First-principles data

Q: What does r2SCAN give for Cs$_{2}$CdGe$_{3}$Se$_{8}$ [#19]?
A: The cohesive energy is 3.21 eV per atom.

Q: What does r2SCAN give for Pb4(BO3)2(SO4) [P21/c]?
A: The cohesive energy is 5.01 eV per atom.

Task: estimate the r2SCAN+rVV10 result for GdAg$_{2}$ [#139].
Answer: cohesive energy 3.79 eV per atom

Q: What does r2SCAN give for α-MnAs?
A: The cohesive energy is 3.49 eV per atom.